Q: What does DFT-PBE give for IrPt3 (#221) (remark: doubtful: it includes the strain energy of another functional's geometry)?
A: The ΔE_mix vs. Fm-3m Pt and Fm-3m Ir is 81.03 meV per atom.